Calculated properties

Formula, Space group, Case, Functional, Remark, Result
Ca6Sb2AsP, P2_1/c, antimony-on-arsenic antisite defect, r2SCAN+rVV10 with HSE06 band edges, -, unpaired electrons (charge +1) 1; unpaired electrons (charge 0) 0.00
amorphous Fe79Si9B12, -, -, r2SCAN, a learned potential made the glass, density 7.15 g/cm³
Cu2CoSn3S8, R-3m, -, r2SCAN, -, states at Fermi level with spin-orbit coupling 0.24 per eV per atom
InZrTe2, R3m, -, r2SCAN+rVV10, -, states at the Fermi level per eV per atom of its element (In 5s) 0.066; states at the Fermi level per eV per atom of its element (In 5p) 0.69; states at the Fermi level per eV per atom of its element (Zr 4d) 1.25; states at the Fermi level per eV per atom of its element (Te 5s) 0.019; states at the Fermi level per eV per atom of its element (Te 5p) 0.11
Y2MoSiO8, I-4, holes, HSE06 + SOC, "The holes are so heavy that they may hop rather than move in bands, which the calculation assumes", highest power factor over relaxation time (300 K) 21 ×10¹⁰ W/(m K² s); highest power factor over relaxation time (600 K) 21 ×10¹⁰ W/(m K² s); highest power factor over relaxation time (900 K) 21 ×10¹⁰ W/(m K² s)
tetragonal In (001)/hexagonal NbSi2 (10-10), -, -, r2SCAN+rVV10, -, work of separation 1.99 J/m²; shortest distance across 2.90 Å; contact potential 0.34 eV
Y2AuZn, P4/mmm, -, r2SCAN, -, states at the Fermi level 0.53 per eV per atom
W4Si3C, Fmm2, -, PET-MAD-S 1.6 (machine-learned potential), -, transverse speed of sound in a polycrystal 3.102 km/s; elastic Debye temperature 427.8 K
CsAuBr2I, I4/mmm, -, GAM, -, hole mass (harmonic mean over directions) 1.768 m_e
P-3m1 SrMg2Sb2(0001) on C2/c Y2SiO5(11-1), -, -, r2SCAN+rVV10 with HSE06 band edges, -, valence offset (film less substrate) 4.49 eV; conduction offset (film less substrate) -0.78 eV
CdPbF6, R-3, -, r2SCAN, without LO-TO splitting, highest zone-center phonon 541 cm⁻¹
Zr2TiPd4Sb4, I-42m, -, r2SCAN, -, quadrupole coupling size (Ti) 3.86 MHz; highest NQR line (Ti) 0.827 MHz